First-principles data

ordered In0.25Al0.75As [Amm2, orthorhombic] was studied in sX-LDA (remark: doubtful: it includes the strain energy of another functional's geometry), where its energy difference ΔE with respect to the Pmm2 ordered configuration equals 8.683 meV/atom.

Within r2SCAN meta-GGA, Au5Sr [P6/mmm, hexagonal] is found to have a color coordinate L* of 82, a redness (a*) of 5, a b* (CIELAB color) of 11 and a chroma in the CIE L*a*b* colour space of 12.

Lu2EuO4 [Pnma, orthorhombic] was studied in r2SCAN shifted to the HSE06 gap, where its theoretical E_onset − Eg equals 0.00 eV and its ideal solar cell efficiency for a 0.5 μm thick absorber with direct absorption only equals 21.5 %.

silicon ditelluride (SiTe2) [I-42d, tetragonal] was studied in HSE06 with spin–orbit coupling, where its thermoelectric power of the undoped crystal parallel to the a axis at 900 K equals -74 μV K⁻¹ and its Seebeck tensor component Scc at 900 K without doping equals -177 μV K⁻¹.

ZrCoBr6 [C2/c, monoclinic] (at 300 kelvin) was studied in r2SCAN+U+rVV10, where its frequency at which the normalised accumulated lattice thermal conductivity for 100 nm crystallites reaches 50% equals 32 cm-1 and its frequency at which the normalised accumulated lattice thermal conductivity for 100 nm crystallites reaches 90% equals 65 cm-1.

Within HSE06 hybrid DFT, a substitutional B impurity at the Al site (B_Al) in non-crystalline O60Al40 (remark: this method missed its lab check; a learned potential made the glass; only 3 of 6 sites gave a value) is found to have a trap level σ over sites (vertical transition +1 → 0, energies from Ev) of 0.13 eV and a trap level σ over sites (vertical transition -1 → 0, energies from Ev) of 0.49 eV.

A neutral vacancy on the Cr sublattice (v_Cr) (next to 8 Cr) in Cr3V [P4/mmm, tetragonal] (supercell of 32 atoms) was studied in SG4, where its electronic density of states near the Fermi level (within about 0.4 eV) equals 0.816 states/eV per atom.

Within r2SCAN+U, Al2NiGeO6 [R3, rhombohedral] is found to have a C15 of 15.0 GPa.